According to PET-OMAD-S (machine-learned potential), ordered In0.5Ga0.5S [Pmn2_1] has a volume of the conventional unit cell (8 atoms) of 170.8 Å³.
At the EAM (force field) level, hcp Ag shows a volume of the conventional unit cell of 34.20 Å³ and a number of atoms in the cell of 2.
At the vdW-DF-cx level, La3 Ru1 Sn1 [Pm-3m] shows a volume of the conventional unit cell of 157.6 Å³ and a number of atoms in the cell of 5.
According to rVV10, Cu1 F2 [Pbca] (remark: not the ground state) has a volume of the conventional unit cell of 134.9 Å³ and a number of formula units Z of 4.
According to PET-MAD-S 1.6 (machine-learned potential), TaTe4 [P4/mcc] has a volume of the conventional unit cell (10 atoms) of 302.9 Å³.
According to PBEsol, Ba1 Lu1 Te2 [R-3m] has a volume of the conventional unit cell (hexagonal axes, 12 atoms) of 391.0 Å³.
According to MACE-MPA-0 (machine-learned potential), Ni2 O7 P1 V1 [Cm] has a volume of the conventional unit cell of 252.7 Å³ and a number of formula units Z of 2.
According to PBEsol, TiBi2FeO6 [R3] has a volume of the conventional unit cell (hexagonal axes) of 370.1 Å³ and a number of formula units Z of 3.
According to r2SCAN+rVV10, As4 Cu3 W1 [Cm] has a volume of the conventional unit cell of 2606 Å³ and a number of atoms in the cell of 160.
According to LDA, Hf2 S3 Se3 Ti1 [P3m1] has a volume of the conventional unit cell of 188.3 Å³ and a number of formula units Z of 1.
At the PBEsol level, Ag5 Ta1 [C2/m] shows a volume of the conventional unit cell of 200.2 Å³ and a number of atoms in the cell of 12.
At the rev-vdW-DF2 level, Ge1 Mg1 O4 Sn2 [Cm] shows a volume of the conventional unit cell (Z = 2) of 244.3 Å³.
According to SCAN, Ba3 Hf2 O7 [I4/mmm] has a volume of the conventional unit cell (24 atoms) of 377.3 Å³.
At the MS-B86bl level, Co3 Pd1 Si4 Zr2 [C222] shows a volume of the conventional unit cell (Z = 2) of 277.4 Å³.
According to r2SCAN, Au3Ti10N9 [P-3m1] has a volume of the conventional unit cell of 240.5 Å³ and a number of atoms in the cell of 22.
According to r2SCAN, As1 Hf1 O6 Sr2 [P2_1/c] has a volume of the conventional unit cell (20 atoms) of 257.9 Å³.
According to r2SCAN, B1 Co1 Mn1 [P-62m] has a volume of the conventional unit cell of 83.88 Å³ and a number of atoms in the cell of 9.
According to r2SCAN, Cd5 Se2 Te3 [R3m] has a volume of the conventional unit cell (hexagonal axes) of 981.2 Å³ and a number of formula units Z of 3.
According to SevenNet-l3i5 (machine-learned potential), Al1 Na1 Si1 [P4/nmm] has a volume of the conventional unit cell of 124.9 Å³, a number of atoms in the cell of 6 and a volume per atom of 20.81 Å³.
According to HSE06, Al1 Li1 Se4 Zn2 [I-42m] has a volume of the conventional unit cell (16 atoms) of 368.5 Å³.
At the PBEsol level, Ti2Te3 [P-31c] shows a volume of the conventional unit cell (20 atoms) of 474.3 Å³.
At the PBE level, ordered InSb0.25As0.75 [P3m1] shows a volume of the conventional unit cell of 253.0 Å³, a number of atoms in the cell of 8 and a volume per atom of 31.63 Å³.
At the r2SCAN level, Sr3In(BO3)3 [R-3] shows a volume of the conventional unit cell (hexagonal axes, 96 atoms) of 1183 Å³.
According to r2SCAN, Bi1 Ru1 V1 [F-43m] has a volume of the conventional unit cell (12 atoms) of 231.0 Å³ and a volume per atom of 19.25 Å³.